Calculations on intermetallic Hf<sub>6</sub>CoBi<sub>2</sub> (space group P-62m, #189) with Eliashberg theory (on r²SCAN's linear response, with PBEsol's spin-orbit correction) yield a λ⟨ω²⟩ (r2SCAN, with any SOC correction) of 89 meV² and an ω<sub>log</sub> (r2SCAN, with any SOC correction) of 9.1 meV.